DFT results

## Al2Bi3Rb3 in Cmcm
HSE06 results
calculated direct gap E_g^dir: 0.85 eV
bandgap calculated with spin–orbit coupling (SOC): 0.66 eV
calculated lowest direct bandgap including spin-orbit interaction: 0.78 eV

## K2AlH5 in P4/mmm, neutral Cu interstitial, 32-atom cell, from the pure elements
GAM results
remark: doubtful: it includes the strain energy of another functional's geometry
defect formation enthalpy ΔH_f: 2.06 eV

## Co5Ni7 in Cmmm
r2SCAN results
average volume per atom: 10.6 Å^3/atom

## K2Zn3SiAs4 in Ibam
r2SCAN results
net magnetic moment μ: 0.00 μB per atom